Simulation summary

Pb2TeI2 (P3m1, #156) (carriers: electrons) was studied in PBEsol, with the gap widened to HSE06's, where its optical dielectric constant ε∞ with the gap opened to match HSE06 equals 9.1 and its total (electronic + ionic) dielectric constant with the gap shifted to that of HSE06 equals 35.3.
Within r²SCAN, YHg2 intermetallic (I4/mmm, #139) is found to have a density ρ of 11.24 g/cm3, an atomisation energy per atom of 2.10 eV atom⁻¹ and a DOS at EF of 0.51 per eV per atom.